Calculated properties

compound & symmetry & functional & result \\
\hline
NaAcOBr2 & #129 & r2SCAN+rVV10 & cell volume per atom 25 Å3/atom \\
In4Sn2Bi & #139 & DFT (r2SCAN) & heat of formation 0.1 eV/atom \\